Simulation summary

* ScZrAsP in P4/mmm: DFT (r2SCAN) R(450 nm) 38 %, R(550 nm) 37 %, R(633 nm) 34 %, R(650 nm) 35 %
* intermetallic TiNbAl2 in P4/mmm: DFT (r2SCAN) shortest Al–Al distance 2.82 Å, Ti–Nb nearest-neighbor distance 2.82 Å